crystal, symmetry, functional, result
RhAgF6, P-1, DFT-r2SCAN, V_zz at the Ag nucleus -13.1 ×10²¹ V/m²; asymmetry parameter η of the Ag EFG tensor 0.26; V_zz at the Rh nucleus -15.8 ×10²¹ V/m²; asymmetry parameter η of the Rh EFG tensor 0.37
Ga2Cu2ScLa, P-3m1, DFT-r2SCAN, V_zz at the La nucleus -7.48 ×10²¹ V/m²; asymmetry parameter η of the La EFG tensor 0.00; magnitude of C_Q(La) 37.2 MHz; max. NQR freq. (La) 7.98 MHz; V_zz at the Sc nucleus 1.03 ×10²¹ V/m²; asymmetry parameter η of the Sc EFG tensor 0.00
ZrFr2Br6, Fm-3m, r2SCAN with spin–orbit coupling, spin splitting ΔE_VB 0.00 meV; VB spin-splitting coefficient α 0.00 eV Å; spin-splitting energy ΔE (CB) 0.00 meV; spin-splitting coefficient α for conduction electrons 0.00 eV Å
V12Ga3P, Pmmm, DFT-r2SCAN, Fermi-level DOS projected onto V 3d orbitals (per eV per V atom) 1.22; Fermi-level DOS projected onto Ga 4s orbitals (per eV per Ga atom) 0.021; Fermi-level DOS projected onto Ga 4p orbitals (per eV per Ga atom) 0.29; Fermi-level DOS projected onto P 3p orbitals (per eV per P atom) 0.11